Compound	Space group	Theory	Result
NaNCO	R3m	vdW-DF-C09	unit cell volume (hexagonal axes, 12 atoms) 166.0 Å³
δ-yttrium dihydride	-	DFT-LDA	unit-cell volume (12 atoms) 133.8 Å³; volume per atom 11.15 Å³
Li₂In₄Bi₂Se₃S	C2	HSE06 hybrid DFT	unit cell volume 704.2 Å³; number of atoms in the cell 24
Al₂Si₂O₇	C2/m	r2SCAN meta-GGA	unit cell volume 215.1 Å³; number of atoms in the cell 22; volume per atom 9.776 Å³
Ta9Os5Rh2Ir4	I-4	GGA-PBE	cell volume V 640.4 Å³; number of formula units Z 2
YFe₂GeC	Cmcm	r2SCAN meta-GGA	cell volume V 283.8 Å³; number of formula units Z 4
BaMg₂P₂	I4/mmm	r2SCAN meta-GGA	unit cell volume (10 atoms) 241.3 Å³; volume per atom 24.13 Å³
Ag₃MnV₂O₈	P-1	r²SCAN+U	unit-cell volume 181.0 Å³; number of atoms in the cell 14
ScTe (scandium monotelluride)	P4/nmm	r²SCAN+SOC	volume of the conventional unit cell 102.7 Å³; number of formula units Z 2
Ag₂PbSe₂O₈	R-3m	r2SCAN meta-GGA	unit cell volume (hexagonal axes) 541.4 Å³; number of formula units Z 3
Cu₃CS₄	I-42m	HSE06 hybrid DFT	conventional cell volume (Z = 2) 249.2 Å³
WMo₃S₄Se₄	Pm	rev-vdW-DF2	unit cell volume 230.5 Å³; number of atoms in the cell 12